DFT results

monoclinic Hg2Zn2TeS3 (Cm, no. 8) by r2SCAN -> volume of the conventional unit cell 394.9 Å³, number of atoms in the cell 16, volume per atom 24.68 Å³
monoclinic ScTaO4 (scandium tantalate) (P21, no. 4) by PBE -> cell volume 134.1 Å³, number of atoms in the cell 12, volume per atom 11.17 Å³
trigonal Bi3CuTe4Br2 (P31m, no. 157) by r2SCAN+rVV10 -> unit-cell volume (Z = 1) 341.4 Å³
triclinic Ag2PO4 (P-1, no. 2) by r2SCAN -> volume of the conventional unit cell 378.6 Å³, number of atoms in the cell 28
BeTe (F-43m) by r2SCAN+rVV10 -> unit cell volume (8 atoms) 179.1 Å³, volume per atom 22.39 Å³
BaCaAs (I4/mmm) by r2SCAN+rVV10 -> volume of the conventional unit cell 384.6 Å³, number of formula units Z 4
PbSb2O6-type SrSb2O6 (P-31m) by PET-OMat-S+D3(BJ) (machine-learned potential) -> unit cell volume (Z = 1) 132.1 Å³
hexagonal Nb3AlC2 (P63/mmc, no. 194) by PBE -> unit cell volume 162.1 Å³, number of atoms in the cell 12
monoclinic IrNi2CuPtAl5 (Cm, no. 8) by PBEsol -> cell volume (Z = 2) 278.6 Å³, volume per atom 13.93 Å³
cubic MgHfPtZn (F-43m, no. 216) by LDA -> volume of the unit cell (16 atoms) 256.4 Å³
cubic PdGa (Pm-3m, no. 221) by r2SCAN -> volume of the unit cell (Z = 1) 29.15 Å³, volume per atom 14.57 Å³
orthorhombic ZnAl2Se4 (zinc aluminum selenide) (Imma, no. 74) by r2SCAN -> unit cell volume 578.5 Å³, number of formula units Z 4, volume per atom 20.66 Å³
trigonal Ba2Ag6In (P-3m1, no. 164) by r2SCAN-L -> cell volume V (Z = 1) 228.7 Å³
trigonal YIn2Ga3N6 (P31m, no. 157) by GFN1-xTB (tight binding) -> unit cell volume (Z = 1) 156.0 Å³
YBiAl2O6 (R32) by r2SCAN -> conventional cell volume (hexagonal axes, Z = 3) 313.1 Å³
AlCu (P-1) by EAM (force field) -> unit cell volume 134.4 Å³, number of atoms in the cell 10, volume per atom 13.44 Å³
trigonal ZrTiSe2Te2 (P3m1, no. 156) by rVV10 -> cell volume 162.9 Å³, number of formula units Z 1, volume per atom 27.15 Å³
orthorhombic perovskite sodium nickel fluoride by PBE+U -> unit cell volume (Z = 4) 235.4 Å³
hexagonal Ta3NbS6 (P6322, no. 182) by r2SCAN -> unit cell volume 368.0 Å³, number of atoms in the cell 20, volume per atom 18.40 Å³
triclinic CsSbBrF3 (P-1, no. 2) by r2SCAN -> volume of the unit cell (Z = 2) 299.3 Å³, volume per atom 24.94 Å³
Bi2IrO6 (P42/mnm) by r2SCAN -> unit cell volume 253.4 Å³, number of atoms in the cell 18
Zn2HfO4 (Cmmm) by r2SCAN -> unit cell volume (14 atoms) 166.0 Å³
monoclinic ScIn15Te8Se16 (Cm, no. 8) by HSEsol -> cell volume (Z = 2) 2723 Å³
ZnPdTeO6 (P312) by r2SCAN -> cell volume V 100.4 Å³, number of atoms in the cell 9